Computed values

[r2SCAN+rVV10 with HSE06 band edges] alpha-germanium selenide, Ge(Se), in the growth environment that most promotes this defect (remark: further charges may be stable): E_form (EF at midgap) = 1.60 eV
[r²SCAN] Ta3VRu2 (Cmmm): DOS(EF) = 0.45 per eV per atom